Computed values

- hcp Cu [P63/mmc]: EAM (force field) volume of the unit cell (2 atoms) 23.80 Å³, volume per atom 11.90 Å³